DFT results

Within MACE-MPA-0 (machine-learned potential), CdAgPO₄ (No. 82) is found to have a lowest optical phonon at the zone centre (negative if imaginary) of 35.10 cm⁻¹.